First-principles data

CaMg₂Au (space group Cmcm, no. 63) by DFT (r2SCAN) → rms displacement at 298 K (Ca, a) 0.112 Å, rms displacement at 298 K (Ca, b) 0.101 Å, rms displacement at 298 K (Ca, c) 0.126 Å, rms displacement at 298 K (Mg, a) 0.112 Å, rms displacement at 298 K (Mg, b) 0.120 Å, rms displacement at 298 K (Mg, c) 0.105 Å
Gd₂OS₂ (space group P2₁/c, no. 14) by DFT (r2SCAN) → rms displacement at 298 K (Gd, a) 0.078 Å, rms displacement at 298 K (Gd, b) 0.076 Å, rms displacement at 298 K (Gd, c) 0.077 Å, rms displacement at 298 K (O, a) 0.080 Å, rms displacement at 298 K (O, b) 0.080 Å, rms displacement at 298 K (O, c) 0.082 Å
Cs₂Rb₂ZnAs₂ (space group R3̄m, no. 166) by r2SCAN+rVV10 → rms displacement at 298 K (Cs, c) 0.170 Å, rms displacement at 298 K (Cs, perpendicular to c) 0.191 Å, rms displacement at 298 K (Rb, c) 0.256 Å, rms displacement at 298 K (Rb, perpendicular to c) 0.173 Å, rms displacement at 298 K (Zn, c) 0.158 Å, rms displacement at 298 K (Zn, perpendicular to c) 0.155 Å
BeCdSi₂P₄ (space group I4̄, no. 82) by DFT (r2SCAN) → rms displacement at 298 K (Be, c) 0.094 Å, rms displacement at 298 K (Be, perpendicular to c) 0.094 Å, rms displacement at 298 K (Cd, c) 0.097 Å, rms displacement at 298 K (Cd, perpendicular to c) 0.093 Å, rms displacement at 298 K (Si, c) 0.074 Å, rms displacement at 298 K (Si, perpendicular to c) 0.077 Å
Sc2Se2S (space group C2/m) by DFT (r2SCAN) → rms displacement at 298 K (Sc, a) 0.090 Å, rms displacement at 298 K (Sc, b) 0.089 Å, rms displacement at 298 K (Sc, c) 0.095 Å, rms displacement at 298 K (Se, a) 0.089 Å, rms displacement at 298 K (Se, b) 0.085 Å, rms displacement at 298 K (Se, c) 0.089 Å
barium tetratitanate (BaTi₄O₉) (space group Pmmn, no. 59) by DFT (r2SCAN) → rms displacement at 298 K (Ba, a) 0.098 Å, rms displacement at 298 K (Ba, b) 0.125 Å, rms displacement at 298 K (Ba, c) 0.143 Å, rms displacement at 298 K (Ti, a) 0.066 Å, rms displacement at 298 K (Ti, b) 0.067 Å, rms displacement at 298 K (Ti, c) 0.067 Å
Gd₆WO₁₂ (space group R3̄, no. 148) by DFT (r2SCAN) → rms displacement at 298 K (Gd, c) 0.066 Å, rms displacement at 298 K (Gd, perpendicular to c) 0.069 Å, rms displacement at 298 K (W, c) 0.057 Å, rms displacement at 298 K (W, perpendicular to c) 0.057 Å, rms displacement at 298 K (O, c) 0.079 Å, rms displacement at 298 K (O, perpendicular to c) 0.082 Å
tetragonal CsAgCl₂ by r2SCAN+rVV10 → rms displacement at 298 K (Cs, c) 0.156 Å, rms displacement at 298 K (Cs, perpendicular to c) 0.193 Å, rms displacement at 298 K (Ag, c) 0.160 Å, rms displacement at 298 K (Ag, perpendicular to c) 0.206 Å, rms displacement at 298 K (Cl, c) 0.194 Å, rms displacement at 298 K (Cl, perpendicular to c) 0.200 Å
Mn3Al2Si3 (space group P-1) by DFT (r2SCAN) → rms displacement at 298 K (Mn, a) 0.063 Å, rms displacement at 298 K (Mn, b) 0.065 Å, rms displacement at 298 K (Mn, c) 0.065 Å, rms displacement at 298 K (Al, a) 0.084 Å, rms displacement at 298 K (Al, b) 0.075 Å, rms displacement at 298 K (Al, c) 0.106 Å
sodium calcium pyrophosphate (Na₂CaP₂O₇) (space group P1̄, no. 2) by DFT (r2SCAN) → rms displacement at 298 K (P, a) 0.086 Å, rms displacement at 298 K (P, b) 0.088 Å, rms displacement at 298 K (P, c) 0.086 Å, rms displacement at 298 K (O, a) 0.119 Å, rms displacement at 298 K (O, b) 0.113 Å, rms displacement at 298 K (O, c) 0.115 Å
CsLi₂Cl₃ (space group Pbcn, no. 60) by r2SCAN+rVV10 → rms displacement at 298 K (Cl, a) 0.177 Å, rms displacement at 298 K (Cl, b) 0.173 Å, rms displacement at 298 K (Cl, c) 0.157 Å
Y3Cu4Si4 (space group Immm) by DFT (r2SCAN) → rms displacement at 298 K (Si, a) 0.069 Å, rms displacement at 298 K (Si, b) 0.081 Å, rms displacement at 298 K (Si, c) 0.072 Å